Within OFR2, In substituting for Si (next to 1 Si, 5 Ti and 3 Zr) in monoclinic Ti<sub>3</sub>Zr<sub>2</sub>Si<sub>4</sub> (P2<sub>1</sub>/c) (1 in every 16 substituted) is found to have an electronic DOS in a window of about ±0.4 eV centered on the Fermi energy of 0.650 states/eV per atom.
Holes in clinoenstatite (MgSiO3) (P21/c) was studied in HSE06+SOC (remark: The holes are so heavy that they may hop rather than move in bands, which the calculation assumes), where its Seebeck coefficient (1e+18 cm⁻³ doping, 300 K) equals 703 uV/K, its Seebeck coefficient (1e+19 cm⁻³ doping, 300 K) equals 505 uV/K, its Seebeck coefficient (1e+20 cm⁻³ doping, 300 K) equals 307 uV/K and its Seebeck coefficient (1e+21 cm⁻³ doping, 300 K) equals 122 uV/K.